Computed values

formula & space group & theory & result & experimental value \\
\hline
λ-lanthanum orthoborate & - & HSE06 & calculated smallest direct band-gap energy E$_{g}$,dir 6.72 eV & - \\
orthorhombic AgNa$_{3}$O$_{2}$ & Ibam & HSE06 & calculated smallest direct band-gap energy E$_{g}$,dir 2.48 eV; D$_{calc}$ 3.95 g/cc; formation energy with respect to competing phases -19 meV/atom & - \\
cubic tripotassium hexafluorocobaltate & Fm$\bar{3}$m & HSE06 & calculated smallest direct band-gap energy E$_{g}$,dir 5.53 eV & - \\
monoclinic MgCl$_{2}$·2H$_{2}$O & C2/m & HSE06 & calculated smallest direct band-gap energy E$_{g}$,dir 6.90 eV & - \\
cubic GaLiRhV & F$\bar{4}$3m & HSE06 & calculated smallest direct band-gap energy E$_{g}$,dir 1.05 eV & - \\
KBa2Nb3O10 & Amm2 & HSE06 & calculated smallest direct band-gap energy E$_{g}$,dir 3.34 eV & - \\
hexagonal AuCl$_{2}$Li & P6$_{3}$/mmc & HSE06 & calculated smallest direct band-gap energy E$_{g}$,dir 4.40 eV & - \\
monoclinic IrLi$_{4}$O$_{6}$Zn & C2 & HSE06 & calculated smallest direct band-gap energy E$_{g}$,dir 1.90 eV; D$_{calc}$ 5.80 g/cc & - \\
triclinic (CH$_{5}$N)(S$_{6}$)$_{2}$ & P1 & HSE06 & calculated smallest direct band-gap energy E$_{g}$,dir 2.90 eV & - \\
CoF3 & Pnma & r2SCAN+U & calculated smallest direct band-gap energy E$_{g}$,dir 2.42 eV & - \\
orthorhombic Ga$_{2}$N$_{4}$Sr$_{3}$ & Pnna & HSE06 & calculated smallest direct band-gap energy E$_{g}$,dir 2.78 eV; D$_{calc}$ 5.25 g/cc; formation energy with respect to competing phases -12 meV/atom & density 5.204 g/cm³ (orthorhombic, X-ray density) \\
triclinic C$_{2}$F$_{3}$HgO$_{2}$ & P$\bar{1}$ & HSE06 & calculated smallest direct band-gap energy E$_{g}$,dir 4.94 eV & - \\
tetragonal Bi$_{2}$Ca$_{4}$O & I4/mmm & HSE06 & calculated smallest direct band-gap energy E$_{g}$,dir 1.74 eV & - \\
cubic BiCoTi & F$\bar{4}$3m & HSE06 & calculated smallest direct band-gap energy E$_{g}$,dir 2.20 eV & - \\
NbMoO5Cl & Pm & HSE06 & calculated smallest direct band-gap energy E$_{g}$,dir 3.46 eV & - \\
monoclinic Ba$_{2}$Br$_{5}$Cs & P2$_{1}$/c & HSE06 & calculated smallest direct band-gap energy E$_{g}$,dir 5.63 eV & - \\